Simulation summary

LiMo2O4 (lithium molybdenum oxide) (C2/c, monoclinic) by r²SCAN+U → spacing between the uppermost valence band and the next one of like spin 0.00 eV
Rb2Pd2Hg intermetallic (R-3m, rhombohedral) by r²SCAN+rVV10 → interband imaginary permittivity ε″ at 0.5 eV 30, interband imaginary permittivity ε″ at 0.75 eV 9.8, interband imaginary permittivity ε″ at 1 eV 5.4, interband imaginary permittivity ε″ at 1.25 eV 4.7, interband imaginary permittivity ε″ at 1.5 eV 4.3, interband imaginary permittivity ε″ at 2 eV 3.6